{"formula": "Ta3Os", "sg": "P4/mmm", "xc": "PBEsol", "net moment [μB/atom]": 0.00}
{"formula": "Cs5CuBi2", "sg": "#166", "case": "(11-20) face, 6.4 Å thick layer", "xc": "HISS+SOC", "remark": "doubtful: the gap is so narrow that the bands may be crossed or inverted", "computed smallest direct gap [eV]": 0.134}
{"formula": "cubic hafnium(IV) nitride", "sg": "#220", "case": "Al dopant on a Hf site", "xc": "r2SCAN with HSE06 band edges", "remark": "further charges may be stable", "transition level above valence band (+1/-1) [eV]": 0.01, "transition level below conduction band (+1/-1) [eV]": 1.94}
{"formula": "Na4Sc3CrO8", "sg": "#166", "xc": "r2SCAN with spin–orbit coupling", "magnetic anisotropy constant [MJ/m³]": 0.058, "magnetic anisotropy energy [meV per magnetic atom]": 0.065}